V2WO8 (Cm, no. 8) by r²SCAN => lowest optical phonon frequency at Γ (imaginary shown as negative) 29.57 1/cm, direction-averaged optical dielectric constant 5.376, isotropically averaged refractive index n(λ → ∞) 2.319
germanium/Si0.65625Ge0.21875Sn0.125 interface on Ge(001) by HSE06 with spin–orbit coupling => VBO (Ge relative to Si0.65625Ge0.21875Sn0.125) 0.317 eV, computed band gap Eg of Ge 0.716 eV, computed band gap Eg of Si0.65625Ge0.21875Sn0.125 0.724 eV
CuRh2Se4 (Fd-3m, no. 227) by r²SCAN+rVV10 => shear modulus 26 GPa, tensile modulus 71 GPa
PCl3 (P63, no. 173), under 1 GPa pressure by HSE06+D3 => unit-cell edge length a 6.355 Å, unit-cell edge length c 6.456 Å, ρ 2.020 g/cc, avg. NN distance rNN 2.040 Å, minimum distance from Cl to its nearest neighbors 2.040 Å, maximum first-shell Cl–neighbour separation r_max 2.040 Å
Mg16Hf15CrB64 (P6/mmm), no spin by r²SCAN => E_form -0.57 eV/atom
Ca2SrWO6 (C2/m, no. 12) by Hartree-Fock => lowest optical phonon frequency at Γ (imaginary shown as negative) 71.68 1/cm
HfZr2C2 (012) (Fddd, no. 70) by r²SCAN => vacuum work function 3.14 eV
Ce3CI5 (P-1, no. 2) by r²SCAN+U => E_form -1.52 eV/atom
orthorhombic ZnGeN2 (Pna21, no. 33), vacant zinc site (Va_Zn) by r²SCAN with HSE06 band edges => full width at half maximum of the emission band at 300 K for electron capture at charge -1 0.46 eV
Ga4SiO8 (110) (C2/m, no. 12), 8.5 Å thick film by HSE06 => specific surface energy 1.24 J/m2
Sc3CdGa2 (P4/mmm, no. 123) by HSEsol => computed band gap 0.00 eV
K2ZnGeO4 (I-4, no. 82) by vdW-DF-C09 => mh* (harmonic average over directions) 2.288 m0
La4AgSnO (Cmcm, no. 63) by r²SCAN => reflectance at a wavelength of 450 nm 41 %, reflectance at a wavelength of 550 nm 44 %, reflectance at a wavelength of 633 nm 49 %, reflectance at a wavelength of 650 nm 50 %
Zr2Ti3Ge5O15 (Pmm2, no. 25) by r²SCAN => cell volume per atom 13.1 Å³/atom
Y6In3O2 (101) (I4/mmm, no. 139), 9.1 Å thick film by HSE06 => vacuum work function 2.66 eV
Sm2Cu(SO4)2(TeO3)2 (P-1, no. 2) by r²SCAN (remark: 4f levels left out) => E above hull 0.0 meV/atom, ρ 5.20 g/cc, net non-4f magnetic moment 0.00 μB per formula unit, formation energy with SOC -1.972 eV/atom
nickel monoaluminide (110)/zirconia(001) (tetragonal zirconia structure) interface by r²SCAN+rVV10 (remark: this method failed a lab check: a work of adhesion's change between two substrates) => work of separation 0.910 J/m2, work of adhesion Wad (at most 2γ_metal) 0.912 J/m2, contact angle θ 123 degrees
MgBeZn2O4 (I-42m) by HSE06 => lowest optical phonon frequency at Γ (imaginary shown as negative) 173.0 1/cm
CrF5 (P21) by r²SCAN+U+rVV10 shifted to the HSE06 gap => refractive index at 589 nm normal to the bc plane 1.76, refractive index for 589 nm light polarised parallel to the c-axis 1.82, refractive index for 589 nm light polarised parallel to the b-axis 1.92
Ba2Ag5Zn4 (C2/m) by r²SCAN => orbital-resolved DOS at EF for Ba 5d (eV⁻¹ per Ba atom) 0.80, orbital-resolved DOS at EF for Ag 4d (eV⁻¹ per Ag atom) 0.032, orbital-resolved DOS at EF for Zn 3d (eV⁻¹ per Zn atom) 0.006
BaIn2Ga2 (I4/mmm) by r²SCAN => cell volume per atom 25.9 Å³/atom
YRhTe (F-43m), at 600 K by r²SCAN => lattice contribution to the thermal conductivity 3.3 W/(m K), isotopically pure lattice thermal conductivity 3.3 W/(m K), lattice thermal conductivity at a grain size of 100 nm 2.6 W/(m K), lattice thermal diffusivity 1.8 mm²/s, volumetric heat capacity at constant volume 1.79 MJ/(m³ K), heat-capacity-weighted relative anharmonic linewidth (% of phonon frequency) 1.8
TlMnSnBr5 (C2/c) by r²SCAN+U+rVV10 => density of states effective mass for electrons 1.8 m0, Nc at 300 K 6.2e+19 cm⁻³, energy separation to the next conduction band of the same spin 0.13 eV, effective mass of holes 1.7 m0, hole DOS mass mdh 3.5 m0, hole effective density of states (Nv) at 300 K 1.7e+20 cm⁻³
In2TeSe2 (I41md, no. 109), substitutional fluorine impurity at the selenium site (F_Se) by r²SCAN+rVV10 with HSE06 band edges => transition level ε(+1/−1) measured from the VBM 1.29 eV, transition level ε(+1/−1) measured down from the CBM 0.91 eV